Calculated properties

crystal; space group; method; work of adhesion to Ru(0001) by r2SCAN+rVV10 [J/m²]; wetting ratio with Ru(0001) by r2SCAN+rVV10
Ti3GaC; Cmcm; r2SCAN+rVV10; 4.67; 0.72